Simulation summary

Calculations on skutterudite CeRu4Sb12 with r²SCAN yield a DOS(EF) (with SOC) of 0.33 per eV per atom.
With r²SCAN, we obtain for the beryllium arsenide BeAs2 [P21/c, #14] (T/K = 600) a lattice thermal conductivity of 18 W/(m K), a monoisotopic lattice thermal conductivity of 18 W/(m K), a lattice thermal conductivity at a grain size of 100 nm of 7.3 W/(m K), a lattice component of thermal diffusivity of 8.6 mm²/s, a CV/V of 2.04 MJ/(m³ K) and a heat-capacity-weighted anharmonic phonon linewidth as a percentage of frequency of 0.92.
Calculations on a (11-1) slab of Ag5Pb3Zn8In(AsO4)12 [C2, #5] with r²SCAN (remark: may be polar) yield a surface energy σ of 0.54 J/m2.
With HSE06, we obtain for interstitial Al in chalcopyrite AgAlS2 [I-42d] (remark: further charges may be stable) an ε(+2/+3) − Ev of 1.25 eV, an Ec − ε(+2/+3) of 1.90 eV, an ε(+1/+2) − Ev of 1.55 eV, an Ec − ε(+1/+2) of 1.61 eV, an ε(-1/+1) − Ev of 2.62 eV and an Ec − ε(-1/+1) of 0.53 eV.
With PET-OMat-S (machine-learned potential), we obtain for the lithium niobium ruthenium silicide LiNbRuSi [F-43m, #216] a lowest Γ-point phonon frequency excluding acoustic modes (imaginary reported as negative) of 242.2 1/cm.
With r2SCAN+rVV10, we obtain for SrIn2P2 (0001) [P63/mmc] with an AuI (001) [P42/ncm] overlayer, coincidence cell 2 a work per unit area to separate the interface into two free surfaces of 0.333 J/m2, a minimum interfacial distance of 2.90 Å and an interfacial dipole energy of 0.100 eV.
With r²SCAN, we obtain for Cd3ZnS4 [P-43m] (remark: signs depend on the cell's orientation) a piezoelectric strain coefficient d14 of 8.9 pC/N.
With r2SCAN+rVV10, we obtain for Fe5B2 [C2/c] a mass per unit volume of 7.37 g/cm3, an energy relative to competing phases of 67 meV/atom, a cohesive energy Ec of 5.47 eV/atom and a density of states at the Fermi level of 0.47 per eV per atom.
With r²SCAN, we obtain for Ca(HF)(AsF6)2 [P21/c, #14] a distance to the convex hull of 1 meV/atom, a cohesive energy Ec of 3.86 eV/atom and a mass per unit volume of 3.15 g/cm3.
With r2SCAN with spin–orbit coupling, we obtain for Sn2As2Te5 [P-3m1, #164] (remark: The undoped crystal's own electrons and holes change the coefficient by 10 μV/K or more up to 10¹⁹ per cm³ at 300 K, up to 10²⁰ at 600 K and up to 10²⁰ at 900 K, and the second set's often at heavier doping and lower temperature too. Those values hang on the gap, and on giving electrons and holes the same relaxation time. r2SCAN usually makes a gap too narrow) a Seebeck coefficient at zero doping and T = 300 K of 134 μV/K and a Seebeck coefficient at zero doping and T = 600 K of 87 μV/K.
Calculations on a (21-31) slab of Dy-Mg-Al compound DyMgAl [P-62m, #189] with r²SCAN yield a surface energy σ of 1.27 J/m2.
Calculations on Na2MnTe2 [Ibam] (at 300 K) with r2SCAN+rVV10 yield a lattice thermal conductivity κL of an individual 100 nm crystallite along the a axis of 1.1 W/(m K), a κL along b in a single 100 nm grain of 0.51 W/(m K) and a single-grain lattice thermal conductivity κl (c axis, 100 nm grain) of 1.2 W/(m K).
With r2SCAN with the coupling to phonons, we obtain for Nb3As2Te2 [R-3m] a r2SCAN Sommerfeld coefficient of 14.64 mJ/(mol K²).
With r2SCAN+SOC, we obtain for HfNb2Mo3 [Cmmm] a density of states N(E) averaged over approximately EF ± 0.2 eV of 1.009 states/eV per atom.
With r²SCAN, we obtain for MgMn4P2 [Cmmm] a resistivity–mean free path product along the worst axis of 290 ×10⁻¹⁶ Ω m².
Calculations on the a-HfO2–crystalline CuZn interface, interfacial oxygen 7 nm⁻² with r2SCAN with HSE06 band edges (remark: a learned potential made the glass; doubtful) yield a ΦBp of 3.10 eV.
With PBE+D3, we obtain for red bronze KMo3O9 [C2/m] an a of 14.673 Å, a unit-cell parameter b of 7.678 Å, a lattice constant c of 6.412 Å and a β of 92.81 °.
With r2SCAN+U, we obtain for the zinc chromium tantalum oxide Zn2CrTa2O8 [C2/c, #15] a calculated smallest valence-to-conduction band separation at the same k-point of 1.03 eV and a calculated band gap with SOC of 0.99 eV.
With r²SCAN, we obtain for the vanadium chromium phosphide VCrP4 [Cm, #8] (remark: metallic, and in good metals electrons carry most of the heat) a B/G ratio of 1.20, a longitudinal wave velocity of 8.42 km s⁻¹, a transverse acoustic velocity of 5.29 km s⁻¹, a Debye velocity of 5.82 km s⁻¹, a θD of 735 K and a minimum lattice thermal conductivity of 1.9 W/(m K).
With r2SCAN+U, we obtain for SrBi3Fe3TiO12 [R3] an energy offset ΔE to the next same-spin valence band of 0.01 eV.
With r²SCAN, we obtain for boron oxide-I a formation energy of -2.57 eV/atom. Experiment gives it a formation enthalpy of -1272.8 kJ/mol, or -2.6383 eV/atom (hexagonal, 298 K).
Calculations on Dy_Ba in BaTa2O6 (barium metatantalate) [P-31m, #162] (Δμ at the growth limit of lowest defect ΔHf) with r2SCAN with HSE06 band edges yield a formation energy at the VBM for charge state +1 of -2.25 eV, a formation energy at the VBM for charge state 0 of 2.12 eV, a formation energy at the VBM for charge state -1 of 6.96 eV, a formation energy at the VBM for charge state -2 of 11.99 eV and a formation energy at the VBM for charge state -3 of 16.66 eV.
With r²SCAN, we obtain for Sr3Pt4Al4 [I-43m] a nearest-neighbour Pt–Al distance of 2.50 Å and a nearest-neighbour Sr–Pt distance of 3.22 Å.
With HSE06, we obtain for C on N's site in AlN [P42/mnm] an ε(0/+1) − Ev of 0.69 eV, an Ec − ε(0/+1) of 4.52 eV, an ε(-1/0) − Ev of 1.84 eV and an Ec − ε(-1/0) of 3.37 eV.
With r²SCAN, we obtain for CaAcZn2 [Fm-3m] a bulk elastic modulus of 41 GPa.
With r2SCAN+rVV10, we obtain for CuC3N4H5S [P21/c, #14] a mass per unit volume of 2.26 g/cm3, an energy relative to competing phases of 279 meV/atom and a cohesive energy Ec of 4.33 eV/atom.
With r²SCAN, we obtain for the Zr-Cr compound Zr5Cr [P4/mmm, #123] an atomic volume of 22.1 Å3/atom.
With PET-MAD-S 1.6 (machine-learned potential), we obtain for ordered PtSi0.25Ge0.75 [Pmm2, #25] a lowest Γ-point phonon frequency excluding acoustic modes (imaginary reported as negative) of -28.15 1/cm.
Calculations on amorphous ZnO–In2O3–WO3 (79.1 mol% ZnO, 7 mol% In2O3, 13.9 mol% WO3) with r²SCAN (remark: a learned potential made the glass) yield a static relative permittivity of 13.755.
With r2SCAN with HSE06 band edges, we obtain for Sn on Sr's site in SrSnTeO6 [P312] (in the growth that favours it most) (remark: further charges may be stable) a formation energy (EF = Eg/2) of 2.34 eV.
With r2SCAN+U, we obtain for KFe3(HAsO4)2(AsO4)2 [C2/c] a nearest-neighbour H–O distance of 0.98 Å, a nearest-neighbour As–O distance of 1.66 Å, a nearest-neighbour Fe–O distance of 1.95 Å and a nearest-neighbour K–O distance of 2.74 Å.
With r²SCAN, we obtain for Mg4InSn5 [P4/mmm] (remark: metallic, and in good metals electrons carry most of the heat) a B/G ratio of 5.74, a longitudinal wave velocity of 3.25 km s⁻¹, a transverse acoustic velocity of 1.22 km s⁻¹, a Debye velocity of 1.38 km s⁻¹, a θD of 142 K and a minimum lattice thermal conductivity of 0.38 W/(m K).